DFT results

Q: What does r2SCAN+rVV10 give for monoclinic N1 Sn1 Te1 in P2_1/c?
A: The elastic constant (C46) is -9.1 GPa.

Q: What does r2SCAN+rVV10 give for hexagonal Mo3 Se8 V1 in P-6m2?
A: The elastic constant (C11) is 174 GPa, the elastic constant (C12) is 47.6 GPa, the elastic constant (C13) is 14.3 GPa and the elastic constant (C33) is 40.7 GPa.

Task: estimate the DFT-r2SCAN result for monoclinic Hf1 Pd2 Sn2 Ti1 in Pm.
Answer: elastic constant (C46) -0.2 GPa

Task: estimate the DFT-r2SCAN result for monoclinic Ge2 Sr5 in C2/c.
Answer: elastic constant (C46) 0.4 GPa